First-principles data

When PdNiPt10 (space group Cm) is calculated with EAM (force field), the unit-cell volume (24 atoms) is 355.0 Å³.
We ran r2SCAN on Y8CP3Se4 (space group R-3m) and found that its unit-cell volume (hexagonal axes, Z = 3) is 1089 Å³.
When In6Se7 (space group P21/m) is calculated with PBE, the unit-cell volume is 707.5 Å³ and the number of atoms in the cell is 26.
When MnTlCs2Cl6 (space group Fm-3m) is calculated with r2SCAN+U+rVV10, the unit-cell volume (Z = 4) is 1180 Å³.
We ran HSE06 on Pt2Rh3Ca2B4 (space group Fmmm) and found that its unit-cell volume is 611.7 Å³ and its number of atoms in the cell is 44.
When In9Ir2Sr (space group P6/mmm) is calculated with r2SCAN, the unit-cell volume is 293.9 Å³, the number of formula units Z is 1 and the volume per atom is 24.49 Å³.
When ReWO6 (space group P4/mmm) is calculated with PET-OMAD-S (machine-learned potential), the unit-cell volume (8 atoms) is 107.9 Å³.
We ran r2SCAN+rVV10 on Pt3Te2 (space group Cmcm) and found that its unit-cell volume is 397.4 Å³, its number of formula units Z is 4 and its volume per atom is 19.87 Å³.
When Ca2RbCsF6 (space group Fm-3m) is calculated with r2SCAN+rVV10, the unit-cell volume is 709.6 Å³, the number of formula units Z is 4 and the volume per atom is 17.74 Å³.
When AgAuPd (space group I4mm) is calculated with SOGGA11, the unit-cell volume (6 atoms) is 101.2 Å³.
We ran MACE-MPA-0+D3(BJ) (machine-learned potential) on ScInO3 (space group R3c) and found that its unit-cell volume (hexagonal axes, Z = 6) is 371.8 Å³.
When CoMg8Cu15O32 (space group C2/m) is calculated with r2SCAN+U, the unit-cell volume (Z = 2) is 1244 Å³.
When CuLaGe (space group P63/mmc) is calculated with PBEsol, the unit-cell volume is 127.3 Å³ and the number of atoms in the cell is 6.
We ran PBEsol on 6R-CaSi2 (space group R-3m) and found that its unit-cell volume (hexagonal axes, Z = 6) is 383.8 Å³.
When MoSTe (space group R3m) is calculated with PET-MAD-S 1.6+D3(BJ) (machine-learned potential), the unit-cell volume (hexagonal axes, 9 atoms) is 186.5 Å³.
We ran r2SCAN on MnVTi (space group P4/nmm) and found that its unit-cell volume is 85.02 Å³ and its number of formula units Z is 2.